Computed values

r²SCAN+U run on strontium cobalt palladium oxide SrCo3Pd4O12 (Im-3) finished: EFG asymmetry parameter η at the O site = 0.62, magnitude of the O quadrupole coupling constant = 8.94 MHz, highest-frequency O NQR line = 2.52 MHz
r²SCAN run on La-Zn-Ga-Al compound La4Zn2GaAl (R-3m) finished: EFG asymmetry parameter η at the Al site = 0.00, magnitude of the Al quadrupole coupling constant = 0.306 MHz, highest-frequency Al NQR line = 0.092 MHz